rhombohedral NiB4 (R-3m), +2% biaxial strain in the (0001) plane, other dimensions held; r²SCAN; minimum optical phonon frequency ω_min at the Γ point (imaginary modes negative) 267.5 cm^-1
monoclinic Cu2CdGeSeTe3 (Cm), -1.5% biaxial strain in the (001) plane; r²SCAN; minimum optical phonon frequency ω_min at the Γ point (imaginary modes negative) 44.35 cm^-1
tetragonal BaIn2Ga2 (I4/mmm), at 4 GPa; PET-OMat-S (machine-learned potential); minimum optical phonon frequency ω_min at the Γ point (imaginary modes negative) 56.64 cm^-1
Ba2La2O2S3 (C2/m), on the lattice of Sr2La2O2S3; r²SCAN; minimum optical phonon frequency ω_min at the Γ point (imaginary modes negative) 70.19 cm^-1; average electronic part of the relative permittivity 4.570; static refractive index n(0) averaged over directions 2.138
rhombohedral CsKScInCl6 (R3); PBEsol; minimum optical phonon frequency ω_min at the Γ point (imaginary modes negative) 39.19 cm^-1; average electronic part of the relative permittivity 3.445; static refractive index n(0) averaged over directions 1.856; double refraction (n_e − n_o) -0.031
orthorhombic perovskite LaGaO3, +1.2% shear strain between [100] and [010]; PBEsol; minimum optical phonon frequency ω_min at the Γ point (imaginary modes negative) 73.65 cm^-1; average electronic part of the relative permittivity 5.077; static refractive index n(0) averaged over directions 2.253
rhombohedral Hf2In2N (R-3m), on the lattice of Ti2In2N; PBEsol; minimum optical phonon frequency ω_min at the Γ point (imaginary modes negative) 55.60 cm^-1
monoclinic Ge2Sn2SeTe3 (C2/m); MACE-MPA-0 (machine-learned potential); minimum optical phonon frequency ω_min at the Γ point (imaginary modes negative) -61.18 cm^-1
tetragonal BaMnAs (P4/nmm), on the lattice of BaMnP; r²SCAN (remark: doubtful); minimum optical phonon frequency ω_min at the Γ point (imaginary modes negative) 64.13 cm^-1
monoclinic In5PAs2Sb2 (C2/m); PET-OMat-S (machine-learned potential); minimum optical phonon frequency ω_min at the Γ point (imaginary modes negative) 32.52 cm^-1
hexagonal RbBaCO3F (P-6m2); vdW-DF3-opt2; minimum optical phonon frequency ω_min at the Γ point (imaginary modes negative) 30.65 cm^-1
tetragonal Pd3Au (I4/mmm), at 4 GPa; SevenNet-0 (machine-learned potential); minimum optical phonon frequency ω_min at the Γ point (imaginary modes negative) 95.59 cm^-1
tetragonal MgLa2Y (P4mm), +1.6% biaxial strain in the (001) plane, other dimensions held; r²SCAN; minimum optical phonon frequency ω_min at the Γ point (imaginary modes negative) 62.32 cm^-1
tetragonal HfNb2N (P4/nmm), +2% biaxial strain in the (001) plane; r²SCAN; minimum optical phonon frequency ω_min at the Γ point (imaginary modes negative) 75.35 cm^-1
orthorhombic LaBrI2 (Cmcm), +3% biaxial strain in the (010) plane; r2SCAN+D3(BJ); minimum optical phonon frequency ω_min at the Γ point (imaginary modes negative) 46.17 cm^-1
orthorhombic NiSiGe (Pmn2_1); PBEsol; minimum optical phonon frequency ω_min at the Γ point (imaginary modes negative) 56.49 cm^-1